{"formula": "La5Ir3In2", "sg": "I213", "xc": "r2SCAN meta-GGA", "rigidity modulus [GPa]": 17.1, "elastic modulus [GPa]": 47.4, "negative ratio of transverse to axial strain": 0.39, "density [g/cc]": 9.37, "modulus of hydrostatic compression [GPa]": 71.4, "universal anisotropy": 0.42}
{"formula": "CrCoRuGa", "sg": "F-43m", "xc": "r2SCAN meta-GGA", "rigidity modulus [GPa]": 112, "elastic modulus [GPa]": 283, "negative ratio of transverse to axial strain": 0.27, "density [g/cc]": 9.31, "modulus of hydrostatic compression [GPa]": 201, "universal anisotropy": 0.48}
{"formula": "SnGe3", "sg": "P-4m2", "xc": "r2SCAN meta-GGA", "rigidity modulus [GPa]": 42, "elastic modulus [GPa]": 103}
{"formula": "Mn4FeC2", "sg": "C2", "xc": "r2SCAN meta-GGA", "rigidity modulus [GPa]": 81.8, "elastic modulus [GPa]": 203, "negative ratio of transverse to axial strain": 0.24, "density [g/cc]": 6.97, "modulus of hydrostatic compression [GPa]": 129, "universal anisotropy": 1.4}